Calculated properties

r²SCAN+rVV10 gives BaF2(110) (Fm-3m) deposited on FeSi(110) (P213) a work of separation of 0.738 J/m^2, a minimum interfacial distance of 1.77 Å and an interfacial dipole energy of -2.69 eV.
r²SCAN predicts that tetragonal Y2AgGe2 (P4/mbm) has an ε′(633 nm) of 7.6 and an ε2 at 633 nm of 13.
r²SCAN predicts that orthorhombic Rb2BiMoO4(PO4) (Ibca) has an electron effective mass along a of 1.9 m_e and an electron effective mass along [010] of 4.8 m_e.
r²SCAN+rVV10 predicts that Nb2Se (P4/nmm) has a DOS near EF (about ±0.2 eV) of 0.563 states/eV per atom.
r²SCAN+rVV10 gives tetragonal ZrIn2 (I41/amd) (partner: Al(111)) a Wad on Al(111) (r²SCAN+rVV10) of 1.80 J/m^2, a r2SCAN+rVV10 wetting ratio with Al(111) of 0.82 and an interfacial energy γ with the aluminum (111) surface calculated using r2SCAN+rVV10 of 0.47 J/m^2.
r²SCAN+rVV10 predicts that monoclinic C8H12MgN2O8 (P21/c) has an electron DOS mass mde of 5.3 m_e, an effective density of states in the conduction band at 300 K of 3.1e+20 per cm³, a splitting between the lowest and second-lowest conduction bands of 0.06 eV, an effective mass of holes of 3.1 m_e, a density-of-states mass md* for holes of 3.4 m_e and an effective density of states in the valence band at 300 K of 1.6e+20 per cm³.
r²SCAN+rVV10 with HSE06 band edges gives interstitial hydrogen (H_{i}) in tetragonal MgCd4Te5 (I-4m2) a transition level (1-/1+) above Ev of 1.26 eV and a transition level (1-/1+) below Ec of 0.60 eV.
HSE06 gives N on O's site in rhombohedral BiAlO3 (R3c) an acceptor level (1-/0) above Ev of 1.40 eV and an acceptor level (1-/0) below Ec of 2.74 eV.
r²SCAN predicts that AgRuCl6 (R-3) has a Curie–Weiss temperature of -96 K.
PET-OMAD-S (machine-learned potential) gives Mo2IrNi (Pmmm) an incompressibility of 278 GPa.
r²SCAN gives BaHgPa2O7 (I-4m2) a principal component of the electric field gradient at the barium site of -1.01 ×10²¹ V/m², a (Vxx − Vyy)/Vzz at the Ba site of 0.00, a magnitude of e²qQ/h at the Ba site of 5.76 MHz and a highest nuclear quadrupole resonance frequency of barium of 2.88 MHz.
WC predicts that a neutral Ba vacancy in Ba2Au4AgSi3 (P-4m2) (30-atom cell, from the pure elements) (remark: doubtful: it includes the strain energy of another functional's geometry) has an E_f of 4.6 eV.